Computed values

- Ti3Sn7O20 [Cmmm]: r2SCAN elastic stiffness C44 103 GPa, elastic stiffness C55 108 GPa, elastic stiffness C66 43.3 GPa
- Ni7Cu2 [P-62m], Ni_{Cu}^0, copper-rich, 27 atoms/cell: PBEsol ΔE_f -0.2 eV
- RbTlMoO4 [P2_1/m]: r2SCAN convex hull distance ΔE_hull 14 meV per atom, cohesive energy E_c 4.79 eV atom⁻¹, mass density 5.26 g/cm^3, formation energy per atom including spin-orbit coupling -1.937 eV atom⁻¹
- monoclinic HfO2, Sn_{Hf}-Y_{Hf}: HSE06 (remark: the host may rearrange around Y_Hf(+1)) complex binding energy (energy cost of separating the pair) for (Sn_{Hf}-Y_{Hf})^+ from Sn_{Hf}^0 + Y_{Hf}^+ 0.24 eV